Computed values

nickel molybdate (NiMoO4) in P21/c / r2SCAN+U / shear modulus μ: 45.0 GPa / Young's modulus: 116 GPa / Poisson's coefficient ν: 0.29 / density ρ: 4.76 g cm⁻³ / B: 88.2 GPa / universal elastic anisotropy index: 0.29
NiBi3 in Pnma / r2SCAN+rVV10 / shear modulus μ: 13.6 GPa / Young's modulus: 36.7 GPa / Poisson's coefficient ν: 0.35 / density ρ: 10.9 g cm⁻³ / B: 37.1 GPa; vs experiment: density = 10.9 g/cm³ (single crystal, X-ray density, X-ray diffraction)
YZrBi in I4/mmm / r2SCAN+rVV10 / shear modulus μ: 43 GPa / Young's modulus: 109 GPa
Pd30Rh6Te23 in P1 / r²SCAN / shear modulus μ: 28 GPa / Young's modulus: 76 GPa